Computed values

Crystal  Symmetry  System  Theory  Result  lab value
SrAu2Si2  P4/nmm  -  r2SCAN  electron occupation of the 5d subshell per gold atom 9.6; mean energy of the filled gold 5d states measured from the Fermi level -5.56 eV; electron occupation of the 3p subshell per silicon atom 3.2; mean energy of the filled silicon 3p states measured from the Fermi level -3.46 eV  -
paratellurite (tellurium dioxide)  -  +3% biaxial strain in the (001) plane, other dimensions held  HSE06  computed VBM–CBM gap 3.91 eV  unstrained TeO2 (P41212): optical gap = 3.5 eV
RbMoO2(AsO4)  Fddd  -  r2SCAN  hull distance 0.0 meV atom⁻¹; cohesive energy 4.80 eV/atom; ρ 4.03 g cm⁻³  -
Sc4InC2Bi  P-6m2  -  r2SCAN  cell volume per atom 18.7 Å³/atom  -
C9H13NO3  P21  -  r2SCAN+rVV10  average QTAIM atomic volume of C 9.6 Å3; average QTAIM atomic volume of H 5.2 Å3; average QTAIM atomic volume of O 15.4 Å3; average QTAIM atomic volume of N 10.7 Å3  -
CaSr3S4  P4/mmm  +3% biaxial strain in the (100) plane, other dimensions held  r2SCAN  mean distance to the closest neighbouring atom 3.003 Å; shortest Sr nearest-neighbour distance 3.008 Å; maximum first-shell bond length around strontium 3.157 Å  -
MgAs2O6  P-31m  -2.4% uniaxial strain along [11-20]  HSE06  lowest zone-center optical phonon frequency (negative if imaginary) 204.3 cm^-1  -
TaSi2 (0001) with a Cu (111) overlayer  -  -  r2SCAN+rVV10  separation work 3.43 J/m²; work of adhesion (capped at twice the metal surface energy) 3.43 J/m²; wetting angle 32 degrees; metal–substrate distance 1.93 Å  -
Mg2Ni3Ir  P6_3/mmc  -  r2SCAN  magnetization M 0.23 μB/atom  -
Ta4WMo5  P4/mmm  -  r2SCAN  shear elastic modulus 97.5 GPa; Young's modulus E 259 GPa; Poisson ratio 0.33; ρ 14 g cm⁻³; bulk modulus (K) 252 GPa; universal elastic anisotropy (AU) 0.36  -
TiTaAlC  P-6m2  -  r2SCAN  Fermi-level DOS projected onto Ti 3d orbitals (per eV per Ti atom) 0.73; Fermi-level DOS projected onto Ta 5d orbitals (per eV per Ta atom) 0.37; Fermi-level DOS projected onto Al 3p orbitals (per eV per Al atom) 0.12; Fermi-level DOS projected onto C 2p orbitals (per eV per C atom) 0.035  -
BaTiTa2O8  P-3m1  -  DD-r2SCANH  computed VBM–CBM gap 5.91 eV  -